Simulation summary

* GdBN2 (No. 167): r²SCAN minimum B–N interatomic distance 1.46 Å, minimum Gd–N interatomic distance 2.43 Å
* CoCu2O4 (No. 227): r2SCAN+U minimum Co–O interatomic distance 1.93 Å, minimum Cu–O interatomic distance 1.99 Å
* InRh4Sc5 (No. 123): r²SCAN minimum Sc–Rh interatomic distance 2.77 Å, minimum Sc–In interatomic distance 3.13 Å
* GaIr4Sc5 (No. 123): r²SCAN minimum Sc–Ir interatomic distance 2.76 Å, minimum Sc–Ga interatomic distance 2.88 Å
* Nb2Te9 (P-1): r2SCAN+rVV10 nearest-neighbour Te–Te distance 2.69 Å, minimum Nb–Te interatomic distance 2.84 Å
* Al5Zn3 (No. 123): r²SCAN nearest-neighbour Zn–Zn distance 2.71 Å, minimum Zn–Al interatomic distance 2.77 Å, nearest-neighbour Al–Al distance 2.81 Å
* RbMnThSe3 (Cmcm): r2SCAN+rVV10 minimum Mn–Se interatomic distance 2.51 Å, minimum Th–Se interatomic distance 2.91 Å, minimum Rb–Se interatomic distance 3.42 Å
* Pt9Pd4Mg11 (No. 65): r²SCAN minimum Mg–Pd interatomic distance 2.66 Å, minimum Pd–Pt interatomic distance 2.67 Å, minimum Mg–Pt interatomic distance 2.69 Å
* Sn2Ga2Mg3 (No. 12): r²SCAN nearest-neighbour Ga–Ga distance 2.62 Å, minimum Ga–Sn interatomic distance 2.76 Å, minimum Mg–Sn interatomic distance 2.87 Å, minimum Mg–Ga interatomic distance 2.92 Å
* AlZnFe4 (No. 63): r²SCAN nearest-neighbour Fe–Fe distance 2.44 Å, minimum Fe–Al interatomic distance 2.50 Å, minimum Fe–Zn interatomic distance 2.53 Å
* Ti2Te3Se (No. 6): r2SCAN+rVV10 minimum Ti–Se interatomic distance 2.54 Å, minimum Ti–Te interatomic distance 2.75 Å
* Pd2RhSc5 (No. 55): r²SCAN minimum Sc–Rh interatomic distance 2.55 Å, minimum Sc–Pd interatomic distance 2.66 Å
* Mo3Te4Se2 (No. 187): r2SCAN+rVV10 minimum Mo–Se interatomic distance 2.56 Å, minimum Mo–Te interatomic distance 2.71 Å
* Sn5O6 (No. 14): r2SCAN+rVV10 minimum Sn–O interatomic distance 2.06 Å
* Zn5AgCo2Sc2 (No. 127): r²SCAN minimum Co–Zn interatomic distance 2.49 Å, minimum Sc–Co interatomic distance 2.55 Å, minimum Ag–Zn interatomic distance 2.79 Å
* Fr8Au5S (I-4): r²SCAN minimum Fr–S interatomic distance 3.50 Å, minimum Fr–Au interatomic distance 3.64 Å
* In4PdY5 (No. 123): r²SCAN minimum Y–Pd interatomic distance 3.02 Å, minimum Y–In interatomic distance 3.28 Å
* BeCdTe2 (No. 31): r2SCAN+rVV10 minimum Be–Te interatomic distance 2.43 Å, minimum Cd–Te interatomic distance 2.79 Å
* Ga4Ir4Ca3 (No. 217): r²SCAN minimum Ir–Ga interatomic distance 2.37 Å, minimum Ca–Ga interatomic distance 3.13 Å
* Al2Ni4Zr3 (No. 12): r²SCAN minimum Ni–Al interatomic distance 2.39 Å, nearest-neighbour Ni–Ni distance 2.43 Å, minimum Zr–Ni interatomic distance 2.53 Å
* CdCu2SiSe2S2 (No. 42): r²SCAN minimum Si–S interatomic distance 2.16 Å, minimum Cu–S interatomic distance 2.29 Å, minimum Si–Se interatomic distance 2.29 Å, minimum Cd–S interatomic distance 2.58 Å
* FeBiLaCaO6 (No. 7): r²SCAN minimum Fe–O interatomic distance 2.00 Å, minimum Bi–O interatomic distance 2.21 Å, minimum Ca–O interatomic distance 2.36 Å, minimum La–O interatomic distance 2.39 Å
* PtLa3Se2 (No. 71): r2SCAN+rVV10 minimum La–Pt interatomic distance 2.89 Å, minimum La–Se interatomic distance 3.06 Å
* VHg2CsBr8 (No. 2): r2SCAN+rVV10 minimum V–Br interatomic distance 2.48 Å, minimum Hg–Br interatomic distance 2.56 Å, minimum Cs–Br interatomic distance 3.54 Å
* C6H7Br2NO (No. 14): r2SCAN+rVV10 minimum H–O interatomic distance 0.98 Å, minimum C–H interatomic distance 1.08 Å, minimum C–N interatomic distance 1.15 Å, nearest-neighbour C–C distance 1.48 Å, minimum C–Br interatomic distance 1.93 Å
* AlIn3Sb4 (No. 121): r2SCAN+rVV10 minimum Al–Sb interatomic distance 2.67 Å, minimum In–Sb interatomic distance 2.82 Å
* Sn2HfBa3O9 (No. 164): r²SCAN minimum Sn–O interatomic distance 2.06 Å, minimum Hf–O interatomic distance 2.08 Å, minimum Ba–O interatomic distance 2.91 Å
* Cs4NaPa3Se8 (R-3m): r2SCAN+rVV10 minimum Pa–Se interatomic distance 2.89 Å, minimum Na–Se interatomic distance 3.03 Å, minimum Cs–Se interatomic distance 3.52 Å
* CoZn2K3F9 (No. 164): r2SCAN+U minimum Zn–F interatomic distance 2.02 Å, minimum Co–F interatomic distance 2.03 Å, minimum K–F interatomic distance 2.86 Å
* Co12Zr2Si7 (No. 174): r²SCAN minimum Co–Si interatomic distance 2.18 Å, minimum Zr–Si interatomic distance 2.83 Å
* PrRh4B4 (P42/nmc): r²SCAN nearest-neighbour B–B distance 1.81 Å, minimum Rh–B interatomic distance 2.22 Å, minimum Pr–Rh interatomic distance 3.00 Å
* TiMg3SrN4 (No. 8): r²SCAN minimum Ti–N interatomic distance 1.89 Å, minimum Mg–N interatomic distance 2.01 Å, minimum Sr–N interatomic distance 2.70 Å